Simulation summary

- ZrGa₃ in I4/mmm, partner: Al(001): r²SCAN+rVV10 work of adhesion to Al(001) by r2SCAN+rVV10 3.26 J/m²